r²SCAN run on nickel antimony sulfide (NiSbS) [P2₁3, #198] finished: total magnetic moment = 0.00 μB/formula unit
r²SCAN run on CdCo₂GeO₅ [P4/nmm, #129] finished: magnetic moment = 0.00 μB per formula unit
r²SCAN+rVV10 run on vanadium tetrafluoride (VF₄) [P2₁/c, #14] finished: magnetic moment per formula unit = 0.00 μB
PBEsol+SOC run on NiTaF6 [Fm-3m] (remark: another spin order may be lower) finished: net moment = 1.09 μB/formula unit
HSE run on Rh₂MnSe₆ [P-1, #2] (remark: another spin order may be lower) finished: total spin moment per formula unit = 2.59 μB
r²SCAN run on Rb₄PuO₅ [I4, #79] finished: magnetic moment = 0.00 μB per formula unit
r²SCAN+U run on Ac₄NiMn₃O₁₂ [P4/m, #83] finished: magnetic moment per formula unit = 13.0 μB
r²SCAN run on CuAlI₄ [I-4, #82] finished: net magnetic moment = 0.00 μB per formula unit
r²SCAN run on Ga₃AlAs₄ [I-42m, #121] finished: net moment = 0.00 μB/formula unit
r²SCAN run on K₃Ca₂OsO₆ [C2/m, #12] finished: total magnetic moment = 0.00 μB per formula unit
r²SCAN run on GeSiN2 [Pna21] finished: magnetic moment per formula unit = 0.00 μB
r²SCAN run on Zr₃TiFe₈ [R3m, #160] finished: magnetic moment per formula unit = 14.03 μB
r²SCAN run on Ba₄Cu₂O₇ [Cmmm, #65] finished: net moment = 0.00 μB/formula unit
r²SCAN run on Cs2Pt3Pb2 [R-3m] finished: total spin moment = 0.00 μB/formula unit
B3PW91 run on MnHfO₃ [R-3, #148] finished: total magnetic moment per formula unit = 0.00 μB
r²SCAN run on Ca₂Pd₂CoNiP₄ [C222, #21] (remark: another spin order may be lower) finished: net magnetic moment = 1.53 μB/formula unit
DFT-LDA run on TiV2NbO8 [Cmm2] (remark: another spin order may be lower) finished: total spin moment = 3.00 μB/formula unit
r²SCAN run on YAu₃Ga₂ [C2/m, #12] finished: net magnetic moment per formula unit = 0.00 μB
r²SCAN+rVV10 run on Li4UO5 [I4/m] finished: magnetic moment per formula unit = 0.00 μB
r²SCAN run on BiV₃O₉ [P2₁, #4] finished: total spin moment = 0.00 μB per formula unit
r²SCAN run on WReB2 [I41md] finished: net moment per formula unit = 0.00 μB
r²SCAN run on BaZr(BO3)2 [R-3c] finished: net moment = 0.00 μB per formula unit
GGA-PBE run on NaCrSe2 [C2/m] (remark: not the ground state) finished: net magnetic moment = 0.00 μB per formula unit
r²SCAN run on U₃Pt₃Sb₄ [I-43d, #220] finished: total spin moment = 0.00 μB/formula unit